DFT results

r²SCAN predicts that Ca2Ni6As5 [I4/mmm] has a reflectivity at 450 nm of 42 %, a reflectivity at 550 nm of 47 %, a reflectivity at 633 nm of 48 % and a reflectivity at 650 nm of 49 %.

r²SCAN predicts that Sr2Ag4AuGa3 [P-4m2, #115] has a reflectivity at 450 nm of 65 %, a reflectivity at 550 nm of 72 %, a reflectivity at 633 nm of 71 % and a reflectivity at 650 nm of 72 %.

r²SCAN gives Ca3Cu2Ga4 [C2/m, #12] a reflectivity at 450 nm of 55 %, a reflectivity at 550 nm of 67 %, a reflectivity at 633 nm of 68 % and a reflectivity at 650 nm of 68 %.

r²SCAN predicts that La2RhAgC [P4/mmm, #123] has a reflectivity at 450 nm of 48 %, a reflectivity at 550 nm of 58 %, a reflectivity at 633 nm of 55 % and a reflectivity at 650 nm of 54 %.